Computed values

## CsRbNiBr₅ in Imm2, #44, on the lattice of CsRbNiCl5
PBEsol results
DOS within ~0.2 eV of E_F: 0.134 states/eV per atom
spin polarization P close to the Fermi level: 1.34 %
largest atomic spin magnetic moment: 0.618 Bohr magnetons

## RhNi₇ in Fm3̄m, #225, -0.8% biaxial strain in the (001) plane
v2-sregTM results
DOS within ~0.2 eV of E_F: 1.326 states/eV per atom
spin polarization P close to the Fermi level: -67.99 %
largest atomic spin magnetic moment: 0.815 Bohr magnetons

## In₂Sb₂S₃Te₃ in P2/m, #10, +3.6% shear strain between [100] and [010]
rev-vdW-DF2 results
DOS within ~0.2 eV of E_F: 0.230 states/eV per atom
elastic strain energy: 2.740 meV atom⁻¹
stress in shear: 0.877 GPa

## (100)-oriented TiNb₄Ge₃ surface in I4/mcm, #140, 10.1 Å film
PBEsol results
DOS within ~0.2 eV of E_F: 0.876 states/eV per atom